Simulation summary

Compound  Space group  Theory  V/N [Å3/atom]
PdTe5  P-1, No. 2  PET-OMat-S (machine-learned potential)  30
MgZn2Sn3O6  Fmm2, No. 42  PBEsol  16
CaBiO2Cl  P2_1/m, No. 11  PBEsol  19
Ba3Pt2Sb4  C2/m  r2SCAN+rVV10  30
NaTl2CuSiTe4  Ima2  r2SCAN+rVV10  31
ZrMoNi2Ge4  P4mm  BEEF-vdW  16
BaCu  P63/mmc  r²SCAN  36
ordered AgZnAl0.5Ga0.5S3  P1, No. 1  PET-MAD-S 1.6 (machine-learned potential)  21
KErSnI6  P312, No. 149  r2SCAN+rVV10  44
Re2IrB6  P-62m, No. 189  r²SCAN  9
Mn2FePd5  I4/mmm  r²SCAN  15
Mg2SnBi  P1, No. 1  r2SCAN+rVV10  29
PuVBr6  C2/m, No. 12  r2SCAN+U+rVV10  30
In2GeSTe2  Fmm2  PBEsol  26
BaGa2Al4  Cmmm  r²SCAN  21
CuPt-ordered InGaP2  R3m  r²SCAN  23